Ta<sub>2</sub>NbN<sub>3</sub> (P-62m) by DFT-r2SCAN => unit cell volume 64.80 Å³, number of formula units Z 1, volume per atom 10.80 Å³
ScLuO3 (R3c) by DFT-r2SCAN => unit-cell volume (hexagonal axes, 30 atoms) 379.2 Å³